NiIr5 (space group Cmmm)
functional: r2SCAN
mean spins with what they induce (Ni): 1.11 μB

ScTiIrO₆ (space group P3̄1c)
functional: r2SCAN
mean spins with what they induce (Ir): 2 μB

CH₃CoNa₃O₇P₂ (space group P2₁/m)
functional: r2SCAN+rVV10
mean spins with what they induce (Co): 3 μB

ilmenite-type MnGeO₃
functional: r2SCAN
mean spins with what they induce (Mn): 4.95 μB